Q: What does r2SCAN+D3(BJ) give for β1-Cu3Al in Fm-3m?
A: The unit cell volume (Z = 4) is 189.0 Å³.

Q: What does r2SCAN give for La₄Si₂O₇S₃ in I4₁/amd, #141?
A: The cell volume V is 2135 Å³ and the number of formula units Z is 8.

Q: What does HSEsol give for ordered Mg₀.₇₅Cd₀.₂₅S in P-43m, #215?
A: The cell volume V is 182.6 Å³, the number of atoms in the cell is 8 and the volume per atom is 22.83 Å³.

Task: estimate the r2SCAN+D4 result for ZrTeSe in P3m1.
Answer: unit cell volume 86.67 Å³, number of atoms in the cell 3 and volume per atom 28.89 Å³

Task: estimate the PBEsol result for ordered Mg₀.₅Zn₀.₅O in R-3m, #166.
Answer: unit cell volume (hexagonal axes, 24 atoms) 228.7 Å³

Task: estimate the optB88-vdW result for ordered Sc₀.₅Al₀.₅N in P3m1, #156.
Answer: cell volume (4 atoms) 50.46 Å³

Task: estimate the r2SCAN result for cubic quadruple perovskite LaMn₇O₁₂.
Answer: volume of the unit cell (Z = 2) 414.8 Å³

Task: estimate the r2SCAN result for BaCaMgTe₃ in Cmcm, #63.
Answer: volume of the conventional unit cell 839.5 Å³, number of formula units Z 4 and volume per atom 34.98 Å³